compound & symmetry & theory & result \\
\hline
YZrCu4 & Pmmm & r²SCAN & ρλ figure of merit along the worst transport axis 11.8 ×10⁻¹⁶ Ω m² \\
La$_{3}$Pd$_{2}$Ge$_{4}$ & C2/m, monoclinic & r²SCAN & ρλ figure of merit along the worst transport axis 45.1 ×10⁻¹⁶ Ω m² \\
Mg$_{2}$Ir$_{5}$AlSi$_{2}$ & P4/mbm, tetragonal & r²SCAN & ρλ figure of merit along the worst transport axis 42.5 ×10⁻¹⁶ Ω m² \\
HfCuGaAl & Pmmm, orthorhombic & r²SCAN & ρλ figure of merit along the worst transport axis 17.0 ×10⁻¹⁶ Ω m² \\
Hf2Zr3Ga3 & P63/mcm & r²SCAN & ρλ figure of merit along the worst transport axis 28.7 ×10⁻¹⁶ Ω m² \\
Mg$_{4}$Ni$_{5}$Sb$_{4}$ & R3m, rhombohedral & r²SCAN & ρλ figure of merit along the worst transport axis 24.4 ×10⁻¹⁶ Ω m² \\
BaCa$_{2}$Ga$_{2}$ & I4/mmm, tetragonal & r²SCAN & ρλ figure of merit along the worst transport axis 32.7 ×10⁻¹⁶ Ω m² \\
Ti$_{2}$V$_{3}$Al$_{3}$ & Pmmm, orthorhombic & r²SCAN & ρλ figure of merit along the worst transport axis 49.2 ×10⁻¹⁶ Ω m² \\
MgNbPd$_{2}$ & P4/mmm, tetragonal & r²SCAN & ρλ figure of merit along the worst transport axis 15.2 ×10⁻¹⁶ Ω m² \\
MnNi$_{6}$Ge & P4/mmm, tetragonal & r²SCAN & ρλ figure of merit along the worst transport axis 11.2 ×10⁻¹⁶ Ω m²; spin polarization of the current 48 % \\
Mg$_{2}$In$_{3}$Ga$_{4}$ & C2/c, monoclinic & r²SCAN & ρλ figure of merit along the worst transport axis 16.7 ×10⁻¹⁶ Ω m² \\
Sr2AgGa4Ge3 & P-4m2 & r²SCAN & ρλ figure of merit along the worst transport axis 117 ×10⁻¹⁶ Ω m² \\
ScTiCo & P$\bar{6}$2m, hexagonal & r²SCAN & ρλ figure of merit along the worst transport axis 23.8 ×10⁻¹⁶ Ω m² \\
Au$_{5}$Zn & C2/m, monoclinic & r²SCAN & ρλ figure of merit along the worst transport axis 10.7 ×10⁻¹⁶ Ω m² \\
TiPd6Au2 & Fmmm & r²SCAN & ρλ figure of merit along the worst transport axis 15.6 ×10⁻¹⁶ Ω m² \\
GdScSi & I4/mmm & r²SCAN & ρλ figure of merit along the worst transport axis 66.6 ×10⁻¹⁶ Ω m²; spin polarization of the current 60 % \\
Pd$_{6}$GaSn & P4/mmm, tetragonal & r²SCAN & ρλ figure of merit along the worst transport axis 12.8 ×10⁻¹⁶ Ω m² \\
Ag2Au6Si & P-62m & r²SCAN & ρλ figure of merit along the worst transport axis 20.8 ×10⁻¹⁶ Ω m² \\
Hf$_{4}$Fe$_{3}$Cu & P4/mmm, tetragonal & r²SCAN & ρλ figure of merit along the worst transport axis 28.5 ×10⁻¹⁶ Ω m²; spin polarization of the current 28 % \\
Y$_{7}$Ir$_{2}$Se$_{2}$ & Imm2, orthorhombic & r²SCAN & ρλ figure of merit along the worst transport axis 101 ×10⁻¹⁶ Ω m² \\
Ca$_{2}$Au$_{15}$Sn$_{2}$ & R$\bar{3}$m, rhombohedral & r²SCAN & ρλ figure of merit along the worst transport axis 21.3 ×10⁻¹⁶ Ω m² \\
BaNi$_{2}$P$_{2}$ & I4/mmm, tetragonal & r²SCAN & ρλ figure of merit along the worst transport axis 27.1 ×10⁻¹⁶ Ω m² \\
CaPt$_{2}$In$_{7}$ & I4/mmm, tetragonal & r²SCAN & ρλ figure of merit along the worst transport axis 17.4 ×10⁻¹⁶ Ω m² \\
Zr$_{2}$TiAgC & P4/mmm, tetragonal & r²SCAN & ρλ figure of merit along the worst transport axis 18.7 ×10⁻¹⁶ Ω m² \\
NaPdNp$_{2}$Se$_{4}$ & Cmcm, orthorhombic & r²SCAN & ρλ figure of merit along the worst transport axis 249 ×10⁻¹⁶ Ω m²; spin polarization of the current 52 % \\
NaEuAg$_{2}$In$_{4}$ & Amm2, orthorhombic & r²SCAN & ρλ figure of merit along the worst transport axis 31.5 ×10⁻¹⁶ Ω m²; spin polarization of the current -11 % \\
Y$_{2}$MgCo & P4/mmm, tetragonal & r²SCAN & ρλ figure of merit along the worst transport axis 43.1 ×10⁻¹⁶ Ω m²; spin polarization of the current 84 % \\
Y$_{2}$IrSn$_{6}$ & Cmmm, orthorhombic & r²SCAN & ρλ figure of merit along the worst transport axis 31.3 ×10⁻¹⁶ Ω m² \\
Ca$_{2}$Pt$_{5}$Ga$_{4}$ & Fmmm, orthorhombic & r²SCAN & ρλ figure of merit along the worst transport axis 41.8 ×10⁻¹⁶ Ω m² \\
ScPd$_{9}$Zn$_{2}$ & P4/mmm, tetragonal & r²SCAN & ρλ figure of merit along the worst transport axis 12.7 ×10⁻¹⁶ Ω m² \\
YSc5Al3 & P63/mcm & r²SCAN & ρλ figure of merit along the worst transport axis 26.2 ×10⁻¹⁶ Ω m²; spin polarization of the current 15 % \\
Tm$_{6}$CoBi$_{2}$ & P$\bar{6}$2m, hexagonal & r2SCAN+rVV10 & ρλ figure of merit along the worst transport axis 62.1 ×10⁻¹⁶ Ω m²; spin polarization of the current 65 % \\